First-principles data

* thallium(I) trithiocarbonate (Tl2CS3) (C2/c), (001) surface plane, terminated by S over Tl, from the bulk band edges: DFT-HSE06 surface electron affinity 2.8 eV
* gamma-iron disilicide, +1% biaxial strain parallel to (111), zero out-of-plane strain: DFT (LDA) (remark: without LO-TO splitting) highest Γ-point phonon frequency 317 cm^-1
* Sr2YBiSe5 (Pnma): DFT-r2SCAN atomic volume 30 A^3/atom
* Ta2WMo5 (I4/mmm): DFT-r2SCAN electronic DOS in a window of about ±0.2 eV centered on the Fermi energy 0.468 states/eV per atom, isotropic shear modulus μ (Hill approximation) 118.0 GPa, E_VRH 308.1 GPa, elastic constant C11 411.7 GPa, elastic constant C12 218.4 GPa, elastic constant C13 159.8 GPa